GGA-PBE gives CuAu-I-type MnPd (remark: not the ground state) a volume of the unit cell of 30.36 Å³, a number of atoms in the cell of 2 and a volume per atom of 15.18 Å³.